At the r²SCAN level, ScMg6Zr (P4/mmm) shows a quadrupole coupling size (Zr) of 7.67 MHz and a highest NQR line (Zr) of 2.30 MHz.